| Compound | Space group | Functional | Result |
|---|---|---|---|
| tetragonal CBrN | P4/nmm, no. 129 | LDA | unit cell volume (Z = 2) 123.2 Å³; volume per atom 20.53 Å³ |
| trigonal LaPtSbO6 | P312, no. 149 | SevenNet-0 (machine-learned potential) | unit-cell volume (Z = 1) 129.2 Å³; volume per atom 14.35 Å³ |
| Ni(OH)Cl | R3m | GGA-PBE | volume of the unit cell (hexagonal axes) 161.9 Å³; number of atoms in the cell 12; volume per atom 13.49 Å³ |
| orthorhombic SmSbS3 | Pnma, no. 62 | HSE06+D3 | unit cell volume (Z = 4) 427.6 Å³; volume per atom 21.38 Å³ |
| NaCl-type GdAs | - | GGA-PBE | cell volume 205.3 Å³; number of atoms in the cell 8; volume per atom 25.66 Å³ |
| orthorhombic Zn2Sn | Imm2, no. 44 | r²SCAN | volume of the unit cell (12 atoms) 233.8 Å³ |
| trigonal MgZn3S3Se | P3m1, no. 156 | PET-OMat-S (machine-learned potential) | unit cell volume 174.4 Å³; number of atoms in the cell 8 |
| Si7C | Pmm2 | GGA-PBEsol | unit cell volume (Z = 1) 137.2 Å³ |
| rhombohedral KN3 | R-3m, no. 166 | WC | conventional cell volume (hexagonal axes) 248.7 Å³; number of formula units Z 3 |
| tetragonal ReMoO6 | P4/mmm, no. 123 | LDA | cell volume (8 atoms) 105.6 Å³; volume per atom 13.20 Å³ |
| Cd2Zn3O5 | Imm2 | r2SCAN+rVV10 | volume of the conventional unit cell 265.0 Å³; number of atoms in the cell 20; volume per atom 13.25 Å³ |
| zincblende SnGe | - | PET-OMAD-S (machine-learned potential) | unit-cell volume 228.1 Å³; number of atoms in the cell 8; volume per atom 28.51 Å³ |